DD-RSH-CAM predicts that a neutral Cd vacancy (site 2 of 2) in Mg3Cd2ZnSe6 (P3m1) (48-atom cell) has a calculated largest E_g near the Fermi energy of 1.831 eV, a calculated HOMO-LUMO gap of 0.360 eV, a total magnetic moment per cell of 2 μ_B and a maximum local spin moment of 0.362 μ_B. r²SCAN+U gives Co2LiF6 (P42nm) a m_e* in the ab plane of 24 mₑ. r²SCAN+rVV10 gives AuYSe2 (Pmn21) (for T = 300 K) a lattice thermal conductivity (κ_l) along [100] of 0.96 W/(m·K), a lattice thermal conductivity along the b axis of 0.92 W/(m·K) and a lattice thermal conductivity along [001] of 0.78 W/(m·K). r²SCAN predicts that Pd2Ni (C2/m) has a slope of ln(magnetic moment) vs. ln(volume) of 0.50 and a modulus of hydrostatic compression of 173 GPa. r²SCAN+U gives VNpCa2O6 (P21/c) a VBM offset between the two spin channels of 2.15 eV and an opposite-spin CBM relative to the overall CBM of 0.75 eV. r²SCAN gives V2NbB6 (P6/mmm) a compression modulus of 295 GPa. PBEsol+DMFT predicts that Mn2TbSi2 (I4/mmm) (remark: not the ground state; 4f levels left out) has a calculated E_g of 0.00 eV. r²SCAN gives tetragonal InAgS2 (+1.5% isotropic strain within the (001) plane) a ΔE vs. the undeformed cell of 1.377 meV per atom and a ⟨σ_∥⟩ (tension positive) of 0.609 GPa.